First-principles data

With r2SCAN meta-GGA, we obtain for Rb2PbO3 (space group C2/m) a volume of the unit cell (24 atoms) of 433.7 Å³. Calculations on MgRuPdIn (space group F-43m) with WC yield a volume of the unit cell of 257.4 Å³ and a number of formula units Z of 4. With rigid-ion Morse (force field), we obtain for delafossite AlCuO2 (space group R-3m, #166) a volume of the unit cell (hexagonal axes) of 118.1 Å³ and a number of formula units Z of 3. With rVV10, we obtain for Hg3GeSe4 (space group C2, #5) a volume of the unit cell (Z = 2) of 458.0 Å³. With r2SCAN meta-GGA, we obtain for Os2Tc2C (space group P6_3/mmc, #194) a volume of the unit cell of 123.6 Å³, a number of atoms in the cell of 10 and a volume per atom of 12.36 Å³. With r2SCAN+rVV10, we obtain for SnC (space group P-3m1, #164) a volume of the unit cell of 1834 Å³ and a number of formula units Z of 40. With DFT (PBEsol), we obtain for AlCuAg2 (space group Pmmm, #47) a volume of the unit cell of 59.55 Å³ and a number of atoms in the cell of 4. Calculations on InCu3 (space group I4/mmm, #139) with r2SCAN+rVV10 yield a volume of the unit cell of 109.0 Å³ and a number of atoms in the cell of 8.